Calculated properties

Within r2SCAN, YbWN3 (space group C2/c) is found to have an energy offset ΔE to the next same-spin valence band of 0.03 eV.

SrMnOS (space group Cmc2<sub>1</sub>) was studied in r2SCAN, where its energy offset ΔE to the next same-spin valence band equals 0.00 eV.

Na<sub>2</sub>Mn(PO<sub>4</sub>)F (space group P2<sub>1</sub>/c) was studied in r2SCAN+U, where its energy offset ΔE to the next same-spin valence band equals 0.00 eV.

Within r2SCAN, CuCrS<sub>2</sub> (space group R3m) is found to have an energy offset ΔE to the next same-spin valence band of 0.00 eV.

LiTlPaCl<sub>6</sub> (space group P-31c) was studied in r2SCAN+rVV10, where its energy offset ΔE to the next same-spin valence band equals 0.00 eV and its energy separation between the spin-up and spin-down valence-band maxima equals 2.15 eV.

Ba<sub>3</sub>Pu<sub>4</sub>O<sub>12</sub> (space group Im-3) was studied in r2SCAN, where its energy offset ΔE to the next same-spin valence band equals 0.02 eV.

Sr<sub>4</sub>Fe<sub>3</sub>ReO<sub>12</sub> (space group Im-3m) was studied in r2SCAN+U, where its energy offset ΔE to the next same-spin valence band equals 0.00 eV.

Within r2SCAN+U, Cs2V4O9 (space group I-42d) is found to have an energy offset ΔE to the next same-spin valence band of 0.00 eV.

Cs2RbEuF6 (space group P21/c) was studied in r2SCAN, where its energy offset ΔE to the next same-spin valence band equals 0.00 eV and its energy separation between the spin-up and spin-down valence-band maxima equals 1.98 eV.

Within r2SCAN, SrAg2PuF8 (space group Pmmm) is found to have an energy offset ΔE to the next same-spin valence band of 0.00 eV.

Na<sub>4</sub>Sc<sub>3</sub>CrO<sub>8</sub> (space group R-3m) was studied in r2SCAN+U, where its energy offset ΔE to the next same-spin valence band equals 0.09 eV.

Within r2SCAN+U+rVV10, K<sub>2</sub>MnGeBr<sub>6</sub> (space group R-3) is found to have an energy offset ΔE to the next same-spin valence band of 0.29 eV.